Computed values

Sr2AuN (Cmcm) by rev-vdW-DF2 -> magnetic moment 0.00 μB per formula unit